First-principles data

La3NiPd2Sn3 in P-62m
functional: DFT-r2SCAN
Drude plasma energy ħΩ_p: 1.99 eV
square root of the mean-square Fermi velocity: 3.98 ×10⁵ m/s
bulk resistivity × electron mean free path: 50.1 ×10⁻¹⁶ Ω m²
lowest free-carrier plasma energy: 1.56 eV
maximum plasma energy ħω_p: 2.66 eV
ρλ along the most favorable axis: 28.0 ×10⁻¹⁶ Ω m²

Ag4In2Sr3 in C2/m
functional: DFT-r2SCAN
Drude plasma energy ħΩ_p: 3.14 eV
square root of the mean-square Fermi velocity: 4.16 ×10⁵ m/s
bulk resistivity × electron mean free path: 23.9 ×10⁻¹⁶ Ω m²
lowest free-carrier plasma energy: 2.52 eV
maximum plasma energy ħω_p: 3.92 eV
ρλ along the most favorable axis: 16.4 ×10⁻¹⁶ Ω m²